Simulation summary

Calculations on MnRhTe (F$\bar{4}$3m, no. 216) with PET-OMat-S (machine-learned potential) yield a volume of the conventional unit cell (12 atoms) of 234.9 Å³.